Calculated properties

## Be8CoIrAl2 [P-4m2, #115], at 1.5 GPa
sX-LDA results
remark: doubtful: the run may have ended in a false, metastable or unconverged electronic or spin state
calculated band gap Eg: 0.00 eV

## VCo3 [P6_3/mmc, #194]
DFT (LDA) results
calculated band gap Eg: 0.00 eV